Simulation summary

formula	symmetry	system	functional	volume that one added Br atom takes up [Å³]	change of the cell's net moment with one Br atom added [μB]
La5RhGa2	Pbam	interstitial Br	r2SCAN	15.0	0.00